Computed values

[HSE06] Rb4LiMn3F12 in Im-3m: calculated band gap = 0.00 eV
[optB88-vdW] CoAgPtNiAl4 in Pmm2, 2 + 2 superlattice: calculated band gap = 0.00 eV
[LDA] Fe2BiSbO8 in Immm, no. 71, +0.8% uniaxial strain along [100]: calculated band gap = 0.00 eV
[r2SCAN+D3(BJ)-ATM] La4Hf in R-3m, no. 166, at 2 GPa: calculated band gap = 0.00 eV
[r2SCAN] Sc5Ru3 in P4/mmm, no. 123: calculated band gap = 0.00 eV
[HSE06] BeCd3Se2Te2 in C2: calculated band gap = 1.97 eV
[r2SCAN+rVV10] CsKAg2Te2 in P-3m1: calculated band gap = 0.99 eV
[r2SCAN] thallium bismuth sulfide in R3m, no. 160: calculated band gap = 0.93 eV; vs experiment: TlBiS2 (R-3m): band gap 0.4 eV